Simulation summary

formula & case & theory & 3D migration barrier of interstitial H [eV] \\
\hline
anatase titanium dioxide & ion: H, by: interstitial, directions: 3 & r²SCAN (on a learned potential's structures, which DFT didn't relax again where its forces were small, with any size correction from that potential's own relaxations) & 1.09 \\